DFT results

Task: estimate the the relaxation of a second structure type (r²SCAN) result for half-Heusler ScPtSb (F-43m).
Answer: DFT bandgap change ΔEg on going to the PbFCl-type phase -0.75 eV and ΔV/V for the transformation to the PbFCl structure type -5.7 %